Compound, Theory, Remark, Result
SrCN2(01-12) on top of cubic LaAlO3(110), r2SCAN+rVV10, -, ideal work of separation (W_sep) 1.62 J/m^2; shortest nearest-neighbor distance across the interface 2.07 Å; interface dipole -1.76 eV
NaCl(100) on top of AlP(100), r2SCAN+rVV10, -, ideal work of separation (W_sep) 0.54 J/m^2; shortest nearest-neighbor distance across the interface 2.77 Å; interface dipole -2.42 eV
Cu(111) on top of Li3P(0001), r2SCAN+rVV10, this method failed a lab check: work of separation, ideal work of separation (W_sep) 1.14 J/m^2
P21/m MoTe2(001) on I41/amd GdVO4(100), r2SCAN+rVV10, this method failed a lab check: work of separation, ideal work of separation (W_sep) 0.41 J/m^2
TiB(101) on top of Mg2Ge(111), r2SCAN+rVV10, this method failed a lab check: work of separation, ideal work of separation (W_sep) 2.26 J/m^2
MoGe2(101) on top of FeNi3(100), r2SCAN+rVV10, -, ideal work of separation (W_sep) 3.89 J/m^2; shortest nearest-neighbor distance across the interface 2.34 Å; contact potential difference -0.14 eV
"R-3m YOF(01-12) on I4/mmm Sr3Ti2O7(001), fit 2", r2SCAN+rVV10, -, ideal work of separation (W_sep) 0.599 J/m^2; shortest nearest-neighbor distance across the interface 2.30 Å; interface dipole 1.30 eV
CuS2(100) on top of ZnSnSb2(100), r2SCAN+rVV10, this method failed a lab check: work of separation, ideal work of separation (W_sep) 0.40 J/m^2